{"formula": "ScTiRu2", "sg": "Fm-3m", "xc": "r2SCAN", "intrinsic (phonon-limited) resistivity along the easy transport direction at 300 K [μΩ cm]": 5.85}